Calculated properties

α-BeI2, Al incorporated on the Be sublattice
functional: r2SCAN+rVV10 with HSE06 band edges
E_ZPL (hole capture, initial charge 0): 2.93 eV
Franck–Condon relaxation energy on hole trapping by the 0 charge state: 1.04 eV
mean phonon energy of the q → q + 1 hole-capture transition with q = 0: 18 meV
S (Huang–Rhys, lower bound) for h⁺ capture at q = 0: 57.5
classical barrier height Eb for nonradiative h⁺ capture at q = 0: 0.86 eV
emission peak energy for radiative hole capture in charge state 0: 1.89 eV

MgCdTeSe (I212121), electrons
functional: HSE06 + SOC
Seebeck coefficient α for a doping density of 1e+18/cm³ at 300 K: -270 μV/K
Seebeck coefficient α for a doping density of 1e+19/cm³ at 300 K: -105 μV/K
Seebeck coefficient α for a doping density of 1e+20/cm³ at 300 K: -28 μV/K